{"formula": "Pt3RhO5", "sg": "Pm", "xc": "r2SCAN", "unit-cell volume [Å³]": 446.4, "number of atoms in the cell": 36}
{"formula": "YNbO4 (yttrium orthoniobate)", "sg": "P-4m2", "xc": "PBE", "unit-cell volume (Z = 1) [Å³]": 70.68, "volume per atom [Å³]": 11.78}
{"formula": "Sc6CoNi3Zn2", "sg": "I4mm", "xc": "PET-OMat-S (machine-learned potential)", "unit-cell volume [Å³]": 400.3, "number of atoms in the cell": 24, "volume per atom [Å³]": 16.68}
{"formula": "Cd4Cl3FAt4", "sg": "I-42m", "xc": "BEEF-vdW", "unit-cell volume [Å³]": 789.5, "number of atoms in the cell": 24}
{"formula": "BaNi6P2", "sg": "P4/mmm", "xc": "r2SCAN", "unit-cell volume [Å³]": 133.5, "number of formula units Z": 1, "volume per atom [Å³]": 14.83}
{"formula": "Ta2Te3", "sg": "C2/m", "xc": "rev-vdW-DF2", "unit-cell volume [Å³]": 524.2, "number of formula units Z": 4, "volume per atom [Å³]": 26.21}
{"formula": "Bi4Se3S3", "sg": "P2/m", "xc": "vdW-DF-C09", "unit-cell volume [Å³]": 273.7, "number of formula units Z": 1}
{"formula": "ScBiFe2O6", "sg": "R3", "xc": "MACE-MPA-0 (machine-learned potential)", "unit-cell volume (hexagonal axes) [Å³]": 367.9, "number of formula units Z": 3}
{"formula": "HfTi3N4", "sg": "Pm-3m", "xc": "PBEsol", "unit-cell volume [Å³]": 79.31, "number of formula units Z": 1}
{"formula": "HfTe4", "sg": "P4/mcc", "xc": "r2SCAN+rVV10", "unit-cell volume (Z = 2) [Å³]": 313.0, "volume per atom [Å³]": 31.30}
{"formula": "In2SeS2", "sg": "I41md", "xc": "r2SCAN+rVV10", "unit-cell volume (Z = 4) [Å³]": 603.2}
{"formula": "TaPd7", "sg": "C2/m", "xc": "PBEsol", "unit-cell volume (16 atoms) [Å³]": 236.0, "volume per atom [Å³]": 14.75}
{"formula": "Ca3Ga2O6", "sg": "I4/mmm", "xc": "LDA", "unit-cell volume [Å³]": 260.8, "number of atoms in the cell": 22, "volume per atom [Å³]": 11.86}
{"formula": "LaYInAl", "sg": "F-43m", "xc": "LDA", "unit-cell volume [Å³]": 405.7, "number of formula units Z": 4}
{"formula": "Rb3MnH8", "sg": "P63mc", "xc": "r2SCAN", "unit-cell volume [Å³]": 377.3, "number of atoms in the cell": 24}
{"formula": "Rb6TeSe2", "sg": "Immm", "xc": "PET-OMAD-S (machine-learned potential)", "unit-cell volume [Å³]": 800.4, "number of formula units Z": 2}
{"formula": "Mg2Cd2Zn3HgTe8", "sg": "Cm", "xc": "PBEsol", "unit-cell volume [Å³]": 1028, "number of atoms in the cell": 32}
{"formula": "Ta2Tc5Ge2", "sg": "P3m1", "xc": "r2SCAN", "unit-cell volume (Z = 1) [Å³]": 133.2, "volume per atom [Å³]": 14.80}
{"formula": "BaCaTi2O6", "sg": "I4mm", "xc": "PBE", "unit-cell volume [Å³]": 266.3, "number of formula units Z": 2}
{"formula": "Ti4SiC2S", "sg": "P-6m2", "xc": "HSE06", "unit-cell volume (8 atoms) [Å³]": 99.59}
{"formula": "rocksalt yttrium monosulphide", "xc": "CHGNet 0.3.0 (machine-learned potential)", "unit-cell volume (8 atoms) [Å³]": 170.6}
{"formula": "BaH4O2Br2", "sg": "C2/c", "xc": "PBEsol", "unit-cell volume (Z = 4) [Å³]": 550.9}
{"formula": "Sc2AlO3(BO3)", "sg": "P21/m", "xc": "PBEsol", "unit-cell volume [Å³]": 223.0, "number of formula units Z": 2, "volume per atom [Å³]": 11.15}
{"formula": "rutile SnO2", "sg": "P42/mnm", "xc": "PBEsol", "unit-cell volume (Z = 2) [Å³]": 73.44, "volume per atom [Å³]": 12.24}
{"formula": "K5AgSe3", "sg": "P-62m", "xc": "PBE+D3", "unit-cell volume (9 atoms) [Å³]": 320.6}
{"formula": "HfNiAs", "sg": "P63/mmc", "xc": "r2SCAN", "unit-cell volume (Z = 2) [Å³]": 93.58}
{"formula": "GeSnSe2", "sg": "C2/m", "xc": "PET-OMAD-S (machine-learned potential)", "unit-cell volume (8 atoms) [Å³]": 191.5}
{"formula": "rocksalt scandium monosulphide", "xc": "PET-OMat-S (machine-learned potential)", "unit-cell volume [Å³]": 142.4, "number of atoms in the cell": 8}
{"formula": "Ga2SbTe3Se", "sg": "Cm", "xc": "r2SCAN", "unit-cell volume (14 atoms) [Å³]": 436.5, "volume per atom [Å³]": 31.18}
{"formula": "SnPt2S2Se4", "sg": "Cm", "xc": "r2SCAN+D3(BJ)", "unit-cell volume (18 atoms) [Å³]": 398.8, "volume per atom [Å³]": 22.15}
{"formula": "NbSe (niobium monoselenide)", "sg": "P-6m2", "xc": "PBEsol", "unit-cell volume [Å³]": 34.54, "number of formula units Z": 1}
{"formula": "Hf4Al3", "sg": "P6/mmm", "xc": "r2SCAN", "unit-cell volume (7 atoms) [Å³]": 133.4}